Experimentally, unstrained CaF2 (Fm-3m) has a thermal conductivity of 10 W/(m K) (300 K) and a thermal conductivity of 9.7 W/(m K). Experimentally, unstrained CaF2 (fluorite, Fm-3m) has a thermal conductivity of 9.7 W/(m K) (300 K). According to DFT (PBEsol), fluorite CaF2 (-0.5% biaxial strain parallel to (001)) has a lowest zone-center optical phonon frequency (negative if imaginary) of 258.9 cm^-1, a lattice thermal conductivity at room temperature, averaged over x, y and z of 10.34 W/m-K, a lattice contribution to the thermal conductivity normal to the c axis at room temperature of 10.41 W/m-K, a c-axis component of the lattice thermal conductivity tensor at room temperature of 10.21 W/m-K and a lattice thermal conductivity (κ_xx + κ_yy + κ_zz)/3 at room temperature with one isotope per element of 10.39 W/m-K.
According to HSE06 hybrid DFT, ordered RbI1.5Br1.5 [P2_1/m] has a calculated minimum direct band gap of 2.85 eV.
In the lab, LaZn (B2 (CsCl type), Pm-3m) at ambient pressure shows a = 3.75 Å. According to DFT (PBEsol), LaZn [Pm-3m] (P = 4 GPa) has a cell length a of 3.608 angstrom, a crystallographic density D_x of 7.224 g/cm^3, a mean distance to the closest neighbouring atom of 3.124 angstrom, a minimum distance from La to its nearest neighbors of 3.124 angstrom, a d_max from La to its first coordination shell of 3.124 angstrom and a volume strain ε_V of -6.380 %.
At the r2SCAN meta-GGA level, CaLa3Ru2(11-20) surface [P6/mmm] shows a vacuum work function of 2.40 eV.